First-principles data

We ran Meep, on r2SCAN on TmMn2 (P63/mmc, No. 194) and found that its dense L/S contrast of the mask is 95.5 % and its mask-induced best-focus difference between two pitches is 9.1 nm.